Formula, Space group, Method, Remark, Result
trigonal CaH18Ru3Sr5, P3m1, DFT-r2SCAN, -, unit cell volume (27 atoms) 319.9 Å³; volume per atom 11.85 Å³
trigonal InNiSbZn, P3m1, DFT-PBE, -, unit cell volume (Z = 1) 78.71 Å³
orthorhombic Si3Tb4Zn, Pmm2, DFT-r2SCAN, -, unit cell volume (8 atoms) 179.5 Å³; volume per atom 22.44 Å³
rhombohedral BiCa2Cl, R-3m, r2SCAN+rVV10, -, "unit cell volume (hexagonal axes, Z = 3) 362.8 Å³"
orthorhombic BiSbTe3, Immm, DFT-r2SCAN, -, unit cell volume (20 atoms) 658.4 Å³; volume per atom 32.92 Å³
orthorhombic PtTa5, Cmmm, DFT-PBEsol, -, unit cell volume 205.1 Å³; number of formula units Z 2
monoclinic GeSc, P2_1/m, DFT-PBEsol, -, unit cell volume 74.29 Å³; number of atoms in the cell 4
monoclinic Mo2O12Y5, P2_1/m, r2SCAN+U, -, unit cell volume 503.5 Å³; number of atoms in the cell 38
rhombohedral HfO3Pb, R-3, DFT-HSE06, doubtful: it relaxed to a cell whose proportions differ from the given one's by over 8%, "unit cell volume (hexagonal axes, 30 atoms) 587.3 Å³; volume per atom 19.58 Å³"
monoclinic ordered In0.25Ga0.25Al0.5Sb0.25As0.75, Pm, PET-OMAD-S (machine-learned potential), -, unit cell volume (8 atoms) 204.6 Å³; volume per atom 25.57 Å³
orthorhombic CdGeZn, Cmcm, BEEF-vdW, doubtful: it relaxed to a cell whose proportions differ from the given one's by over 8%, unit cell volume 275.5 Å³; number of atoms in the cell 12; volume per atom 22.95 Å³
orthorhombic Ca2CdCuO4, Cmmm, DFT-PBEsol, -, unit cell volume (Z = 2) 204.8 Å³
orthorhombic Be2SnTe5Zn2, Imm2, optB88-vdW, -, unit cell volume 572.8 Å³; number of atoms in the cell 20; volume per atom 28.64 Å³
orthorhombic MnS, Cmc2_1, PET-OMat-S+D3(BJ) (machine-learned potential), doubtful, unit cell volume 172.7 Å³; number of formula units Z 4
monoclinic GeRuZr2, P2_1/m, DFT-r2SCAN, -, unit cell volume (Z = 2) 151.4 Å³; volume per atom 18.93 Å³
rhombohedral BiSc2Se, R-3m, DFT-HSE06, -, "unit cell volume (hexagonal axes, 12 atoms) 279.8 Å³"
orthorhombic Co2HfSi2W, Pmc2_1, SevenNet-0 (machine-learned potential), -, unit cell volume (Z = 2) 163.1 Å³
epsilon-InSe, P-6m2, SevenNet-l3i5+D3(BJ) (machine-learned potential), -, unit cell volume (Z = 4) 238.2 Å³
SiO2, Fd-3m, Vashishta (force field), -, unit cell volume 414.0 Å³; number of formula units Z 8
trigonal Li6NbO6Ta2, P-31m, DFT-PBEsol, -, unit cell volume (Z = 1) 133.7 Å³
tetragonal CuRhScSi2, I-4m2, DFT-r2SCAN, -, unit cell volume (10 atoms) 149.5 Å³
tetragonal GaSn2Zr, I4/mmm, DFT-PBEsol, -, unit cell volume (8 atoms) 168.5 Å³; volume per atom 21.07 Å³
cubic AgSnZr6, Pm-3, WC, -, unit cell volume 167.8 Å³; number of atoms in the cell 8; volume per atom 20.97 Å³
tetragonal B4Fe, P4_2/nmc, DFT-PBE, -, unit cell volume 67.70 Å³; number of formula units Z 2